Computed values

[r2SCAN] Sr2Ga2Ge3 [Cmcm, orthorhombic]: cell volume (28 atoms) = 666.1 Å³, volume per atom = 23.79 Å³
[PET-MAD-S 1.6+D3(BJ) (machine-learned potential)] BiSbTe3 [P2/m, monoclinic]: volume of the conventional unit cell (Z = 2) = 339.7 Å³
[SevenNet-0 (machine-learned potential)] La3Pd2Ag [R-3c]: volume of the unit cell (hexagonal axes) = 1051 Å³, number of formula units Z = 6
[PET-MAD-S 1.6 (machine-learned potential)] MgCdZn3Se5 [Imm2]: cell volume = 491.1 Å³, number of formula units Z = 2
[r2SCAN+rVV10] CuSnSbTe3 [P2_1/m, monoclinic]: cell volume (12 atoms) = 354.0 Å³, volume per atom = 29.50 Å³
[r2SCAN+U] Co2Mn5O8 [P21]: volume of the conventional unit cell = 395.4 Å³, number of atoms in the cell = 30
[LDA] ScSnSe2I [I-4m2, tetragonal]: unit cell volume = 316.5 Å³, number of formula units Z = 2, volume per atom = 31.65 Å³
[PET-MAD-S 1.6 (machine-learned potential)] BeCuAgGeS4 [I-4, tetragonal]: unit cell volume (16 atoms) = 295.6 Å³, volume per atom = 18.47 Å³